RbNa(N$_{3}$)$_{2}$ (C2/m) was studied in r2SCAN, where its total magnetic moment equals 0.00 μB per formula unit.

Ni$_{4}$Pt$_{15}$Cu (P4/mmm) was studied in r2SCAN, where its net magnetic moment equals 0.00 μB per formula unit.

barium nitride hydride (R-3m) was studied in r2SCAN+rVV10, where its total spin moment equals 0.00 μB/formula unit.

Within r2SCAN, ErPdCu$_{4}$ (F-43m) (remark: other calculations of this phase find no net moment) is found to have a magnetic moment of 2.80 μB per formula unit.

Within r2SCAN, tungsten trioxide (P2$_{1}$/c) is found to have a net moment per formula unit of 0.00 μB.

Within PBE+U, Ba$_{3}$GdRhO$_{6}$ (R-3c) (remark: another spin order may be lower) is found to have a M$_{tot}$ per f.u. of 7.00 Bohr magnetons.

Rb$_{3}$LaI$_{6}$ (R3) was studied in r2SCAN, where its magnetic moment equals 0.00 μB per formula unit.

cesium hexafluoromanganate(IV) (P-3m1) was studied in TASK (remark: another spin order may be lower), where its net moment per formula unit equals 3.00 μB.

Within r2SCAN+rVV10, PbCdSe$_{2}$ (R-3m) is found to have a net magnetic moment of 0.00 μB per formula unit.

Within r2SCAN, CsBe3NiF9 (P-6c2) (remark: another spin order may be lower) is found to have a magnetic moment per formula unit of 2.00 μB.

Within PBE, MnCoPtNi (Pmmm) (remark: another spin order may be lower) is found to have a total magnetic moment of 5.68 μB per formula unit.

Within r2SCAN, BeV$_{2}$O$_{6}$ (I4/mmm) is found to have a total magnetic moment of 0.00 μB/formula unit.